## orthorhombic Ag₃TaSe₂Te₂ (Cmm2, No. 35)
r2SCAN results
calculated minimum direct band gap: 1.984 eV

## tetragonal Rb₂NbI₅Br (I4mm, No. 107)
r2SCAN+rVV10 results
enthalpy of formation: -1.17 eV/atom

## tetragonal Fe₅Co₃ (P4/mmm, No. 123)
r2SCAN results
magnetic moment: 2.40 Bohr magnetons per atom

## tetragonal HoFe₂B₂ (I4/mmm, No. 139)
r2SCAN results
enthalpy of formation: -0.37 eV/atom

## monoclinic Na₃HoI₆ (C2, No. 5)
r2SCAN+rVV10 shifted to the HSE06 gap results
remark: 4f levels left out
direct absorption onset at α = 1 μm⁻¹: 4.57 eV
calculated absorption threshold measured from the band-gap energy: 0.22 eV
direct absorption onset at α = 10 μm⁻¹: 4.71 eV
direct absorption coefficient at 589 nm: 0.00 per μm
ideal solar cell efficiency for a 0.5 μm thick absorber with direct absorption only: 0.0 %

## rock-salt neptunium monosulfide, +2.4% (001) biaxial strain
HSE12s results
remark: doubtful: the cells may be in different spin or electronic states, so their differences needn't come from the stated change
mean atomic volume: 22.6 Å^3/atom

## Ni8Pd (I4/mmm)
PBEsol results
e-ph-limited resistivity at room temperature, minimised over current direction: 2.08 micro-ohm cm
average phonon-limited current spin polarization: 78 %
magnitude of the mean phonon-limited current spin polarization: 78 %
maximum current spin polarization in any direction (electron–phonon scattering only): 79 %

## tetragonal Y₂PSe (I4₁/amd, No. 141)
r2SCAN results
enthalpy of formation: -2.03 eV/atom